Cu4TiTe4 (I-42m) was studied in r²SCAN, where its in-plane (ab) hole effective mass equals 1.1 mₑ and its c-axis hole mass mh,c equals 1.9 mₑ.
Within r2SCAN+U, CaVF6 (P-1) is found to have a mh at 31° to [001] of 11 mₑ, a mh* (40° from a*) of 32 mₑ and a mh* (36° from b) of 46 mₑ.
C2LiO6Rh (R-3) was studied in r²SCAN, where its in-plane (ab) hole effective mass equals 5.9 mₑ and its c-axis hole mass mh,c equals 10 mₑ.
Within r²SCAN, Li4NdTm3Se8 (R-3m) is found to have an in-plane (ab) hole effective mass of 1.8 mₑ and a c-axis hole mass mh,c of 0.36 mₑ.
H3NaSSe (C2/m) was studied in r2SCAN+rVV10, where its mh* (17° from a*) equals 4.3 mₑ, its mh* (∥ b) equals 5.0 mₑ and its mh at 17° to [001] equals 47 mₑ.
Be2CdF8K (C2/m) was studied in r²SCAN, where its mh* (∥ b) equals 1.3 mₑ, its out-of-plane hole effective mass (⊥ ab) equals 5.0 mₑ and its effective hole mass parallel to a equals 41 mₑ.
Bi7O18Ta3 (P1) was studied in r²SCAN, where its mh at 2° to [100] equals 2.6 mₑ and its hole effective mass at 32° from the normal to the ac plane equals 32 mₑ.
Within r2SCAN+U, Ba2FeWO6 (Immm) is found to have a c-axis hole mass mh,c of 2.7 mₑ, an effective hole mass parallel to a of 5.5 mₑ and a mh* (∥ b) of 8.0 mₑ.
Within r²SCAN, Ag8Ba2S7 (Pmn21) is found to have a c-axis hole mass mh,c of 0.51 mₑ, a mh* (∥ b) of 1.2 mₑ and an effective hole mass parallel to a of 9.1 mₑ.
K2UO2(C2O4)(SO4)·3H2O (P-1) was studied in r2SCAN+U, where its mh at 6° to [100] equals 5.1 mₑ and its hole effective mass at 6° from the normal to the ac plane equals 38 mₑ.
Within r²SCAN, Ba2NO3Pa (Immm) is found to have an effective hole mass parallel to a of 0.36 mₑ and a mh* (∥ b) of 3.9 mₑ.
Within r2SCAN+U, K3MoO9Ta2 (C2/m) is found to have an effective mass of holes at an angle of 19° to [10−1] of 1.0 mₑ and a mh* (∥ b) of 1.2 mₑ.
Within r²SCAN, F5K2Li3 (Amm2) is found to have a mh* (∥ b) of 5.0 mₑ and an effective hole mass parallel to a of 8.8 mₑ.
Within r2SCAN+rVV10, Mg2CdZn2Se5 (Imm2) is found to have an effective hole mass parallel to a of 0.25 mₑ, a c-axis hole mass mh,c of 1.1 mₑ and a mh* (∥ b) of 49 mₑ.
Cl4HIr (C2/c) was studied in r2SCAN+rVV10, where its effective mass of holes at an angle of 15° to [10−1] equals 1.7 mₑ, its effective mass of holes at an angle of 8° to [101] equals 10 mₑ and its mh* (∥ b) equals 24 mₑ.
Within r2SCAN+rVV10, Cl5YZn (C2/c) is found to have a m* of holes at 3° from the normal to (001) of 2.9 mₑ, a mh at 3° to [100] of 5.2 mₑ and a mh* (∥ b) of 5.9 mₑ.
Within r2SCAN+U+rVV10, MnCl2 (P-3m1) is found to have an in-plane (ab) hole effective mass of 1.9 mₑ.
Within r2SCAN+rVV10, HfMnSe5Sr2 (Cmc21) is found to have a c-axis hole mass mh,c of 1.0 mₑ, a mh* (∥ b) of 2.1 mₑ and an effective hole mass parallel to a of 6.5 mₑ.
Ba2GeMg2Si (P-6m2) was studied in r²SCAN, where its in-plane (ab) hole effective mass equals 0.23 mₑ and its c-axis hole mass mh,c equals 0.66 mₑ.
Within r²SCAN, CoP3Si3 (P21) is found to have a mh* (∥ b) of 1.2 mₑ, a mh at 7° to [100] of 1.2 mₑ and a m* of holes at 7° from the normal to (001) of 2.1 mₑ.
Br8Cs2Hg3 (C2/m) was studied in r2SCAN+rVV10, where its mh* (∥ b) equals 1.6 mₑ, its mh at 2° to [001] equals 2.8 mₑ and its mh* (2° from a*) equals 33 mₑ.
Within r2SCAN+rVV10, Br4MgNa2 (Cmmm) is found to have a c-axis hole mass mh,c of 0.81 mₑ, a mh* (∥ b) of 6.1 mₑ and an effective hole mass parallel to a of 12 mₑ.
LaO4ScSr (I4mm) was studied in r²SCAN, where its in-plane (ab) hole effective mass equals 2.9 mₑ and its c-axis hole mass mh,c equals 1.3 mₑ.
EuO13Pb4Sb3 (Cm) was studied in r²SCAN, where its effective hole mass parallel to a equals 2.2 mₑ and its mh* (∥ b) equals 4.8 mₑ.
YAu2O4 (C2/c) was studied in r²SCAN, where its mh at 3° to [001] equals 4.8 mₑ, its mh* (∥ b) equals 9.5 mₑ and its mh* (3° from a*) equals 16 mₑ.
Within r²SCAN, AgB2Ba2O6 (C2/m) is found to have a mh* (∥ b) of 0.28 mₑ and a mh at 2° to [001] of 14 mₑ.
F6K2Te (P42/mnm) was studied in r²SCAN, where its in-plane (ab) hole effective mass equals 10 mₑ and its c-axis hole mass mh,c equals 24 mₑ.
O13Sc2Te5 (P-1) was studied in r2SCAN+rVV10, where its mh at 19° to [001] equals 1.4 mₑ, its mh* (30° from b) equals 3.4 mₑ and its mh* (30° from a*) equals 4.2 mₑ.
Cd2SiO4 (Fddd) was studied in r²SCAN, where its effective hole mass parallel to a equals 2.9 mₑ, its c-axis hole mass mh,c equals 3.6 mₑ and its mh* (∥ b) equals 4.2 mₑ.
BaO8P2Pt (C2/m) was studied in r²SCAN, where its mh* (∥ b) equals 1.9 mₑ and its effective hole mass parallel to a equals 2.8 mₑ.
Within r²SCAN, AlBe2LiSe4 (I-42m) is found to have an in-plane (ab) hole effective mass of 0.75 mₑ and a c-axis hole mass mh,c of 0.98 mₑ.
In3O7P (R3m) was studied in r²SCAN, where its in-plane (ab) hole effective mass equals 3.9 mₑ and its c-axis hole mass mh,c equals 6.4 mₑ.